compound & symmetry & theory & remark & result \\
\hline
GaGeSi₂N₅ & No. 11 & r²SCAN & - & cell volume 202.1 Å³; number of formula units Z 2 \\
FeMnCo2Ni8 & P-31m & MEAM (force field) & - & volume of the unit cell 134.0 Å³; number of atoms in the cell 12; volume per atom 11.16 Å³ \\
NbPd & Pmma & r²SCAN & - & unit cell volume (Z = 2) 64.62 Å³; volume per atom 16.15 Å³ \\
KLiPuBr₅ (potassium lithium plutonium bromide) & No. 15 & r2SCAN+U & - & unit cell volume (32 atoms) 1139 Å³ \\
Sc₇Ni₂Te₂ (scandium nickel telluride) & No. 44 & r²SCAN & - & unit cell volume 473.9 Å³; number of atoms in the cell 22 \\
MgCo2B2 & Cmmm & r²SCAN & - & unit cell volume 97.00 Å³; number of formula units Z 2; volume per atom 9.700 Å³ \\
rutile VO₂ & No. 136 & CHGNet 0.3.0 (machine-learned potential) & doubtful: it relaxed to a cell whose proportions differ from the given one's by over 8% & unit-cell volume (Z = 2) 61.80 Å³ \\
HoVO₄ (holmium vanadium oxide) & No. 88 & r²SCAN & - & volume of the unit cell 278.4 Å³; number of formula units Z 4 \\
Ta-Nb compound Ta₄Nb₃ & No. 139 & r²SCAN & - & volume of the unit cell 252.4 Å³; number of atoms in the cell 14; volume per atom 18.03 Å³ \\
W-Ir-Al compound WIr₅Al₄ & No. 123 & PET-OMAD-S (machine-learned potential) & - & conventional cell volume (10 atoms) 136.4 Å³; volume per atom 13.64 Å³ \\
Mg₂Ca₃As₂S₂ & No. 160 & r²SCAN & - & unit-cell volume (hexagonal axes, 27 atoms) 648.8 Å³ \\
Zn₂LaPN₄ & No. 121 & r2SCAN+rVV10 & - & unit cell volume 189.1 Å³; number of atoms in the cell 16 \\